Computed values

Compound  Symmetry  Method  Remark  Result
rhombohedral CuIn<sub>2</sub> intermetallic  R3m, No. 160  PBE  -  unit cell volume (hexagonal axes, 9 atoms) 193.7 Å³
NaYSi2O6  C2/c  r2SCAN  -  unit cell volume (Z = 12) 1472 Å³
W2AlC  P63/mmc  PBEsol  -  unit cell volume 104.5 Å³; number of formula units Z 2; volume per atom 13.06 Å³
Al2Ni  Pnma  PBEsol  -  unit cell volume (12 atoms) 158.2 Å³
LiAlGe  F-43m  r2SCAN+D3(BJ)  -  unit cell volume 210.5 Å³; number of formula units Z 4; volume per atom 17.54 Å³
orthorhombic cesium manganese sulfide (Cs<sub>2</sub>MnS<sub>2</sub>)  Ibam, No. 72  PBE  not the ground state  unit cell volume 679.8 Å³; number of atoms in the cell 20
monoclinic barium strontium tungsten oxide (BaSrWO<sub>5</sub>)  P2<sub>1</sub>/m, No. 11  r2SCAN  -  unit cell volume (Z = 2) 277.8 Å³
KLi2As  Pmmn  r2SCAN+rVV10  -  unit cell volume 183.0 Å³; number of formula units Z 2
hexagonal NdAgSn intermetallic  P6<sub>3</sub>mc, No. 186  r2SCAN+rVV10  -  unit cell volume (6 atoms) 149.7 Å³
rhombohedral Li<sub>5</sub>HF<sub>4</sub>  R-3m, No. 166  PBEsol  -  unit cell volume (hexagonal axes, 30 atoms) 240.6 Å³
brannerite-type Ti<sub>2</sub>ThO<sub>6</sub>  -  r2SCAN  -  unit cell volume 232.0 Å³; number of formula units Z 2
hexagonal La<sub>3</sub>In intermetallic  P6<sub>3</sub>/mmc, No. 194  vdW-DF  -  unit cell volume 279.2 Å³; number of atoms in the cell 8; volume per atom 34.90 Å³
tetragonal GeSb<sub>2</sub>Te<sub>4</sub>  I-4m2, No. 119  PET-MAD-S 1.6 (machine-learned potential)  -  unit cell volume 445.2 Å³; number of atoms in the cell 14
hexagonal YRh<sub>3</sub>Sn<sub>2</sub> intermetallic  P6mm, No. 183  PBEsol  -  unit cell volume (Z = 1) 115.8 Å³
LuNbO4  P2/c  MACE-MPA-0 (machine-learned potential)  -  unit cell volume 144.8 Å³; number of formula units Z 2
Ti6InGa  P-6m2  r2SCAN  -  unit cell volume (8 atoms) 137.7 Å³
K2PdAs2  Cmcm  r2SCAN  -  unit cell volume 563.6 Å³; number of atoms in the cell 20
NaCu4P3  R-3m  HSE03  -  unit cell volume (hexagonal axes, 24 atoms) 390.8 Å³; volume per atom 16.28 Å³
cubic manganese iron chromium sulfide (MnFeCr<sub>4</sub>S<sub>8</sub>)  F-43m, No. 216  PBE  not the ground state  unit cell volume 1025 Å³; number of atoms in the cell 56
orthorhombic Hg<sub>4</sub>Se<sub>3</sub>Te  Pmm2, No. 25  PBEsol  -  unit cell volume 242.8 Å³; number of formula units Z 1; volume per atom 30.35 Å³
Ti3MoRe2  Cmmm  r2SCAN  -  unit cell volume (Z = 2) 182.2 Å³; volume per atom 15.18 Å³
monoclinic Zn<sub>2</sub>Cd<sub>3</sub>S<sub>3</sub>Se<sub>2</sub>  Cm, No. 8  PBEsol  -  unit cell volume (20 atoms) 473.2 Å³
trigonal Ga<sub>2</sub>BAl<sub>3</sub>N<sub>6</sub>  P31m, No. 157  r2SCAN  -  unit cell volume (Z = 1) 118.1 Å³; volume per atom 9.839 Å³
tetragonal ZnGeN<sub>2</sub>  P-42c, No. 112  r2SCAN  -  unit cell volume (16 atoms) 181.4 Å³
orthorhombic SnSiO<sub>4</sub>  C222<sub>1</sub>, No. 20  SevenNet-0+D3(BJ) (machine-learned potential)  -  unit cell volume 374.5 Å³; number of atoms in the cell 24
ScTiFe4  F-43m  r2SCAN+rVV10  doubtful  unit cell volume 331.8 Å³; number of atoms in the cell 24
η2-CuAl  -  LDA  -  unit cell volume (Z = 10) 265.0 Å³
MgRu2Ir3  P4mm  r2SCAN  -  unit cell volume (6 atoms) 85.92 Å³
tetragonal Ag<sub>2</sub>HBr  P4/nmm, No. 129  PBE  -  unit cell volume (8 atoms) 158.3 Å³
rhombohedral indium selenide (InSe)  R-3m, No. 166  HSE06+D3  -  unit cell volume (hexagonal axes, Z = 6) 362.4 Å³
cubic lanthanum nickel titanium sulfide (La<sub>2</sub>NiTiS<sub>6</sub>)  Fm-3m, No. 225  PBE  -  unit cell volume 801.0 Å³; number of atoms in the cell 40
orthorhombic GaK<sub>2</sub>BSe<sub>4</sub>  Ama2, No. 40  PBEsol  -  unit cell volume 873.0 Å³; number of formula units Z 4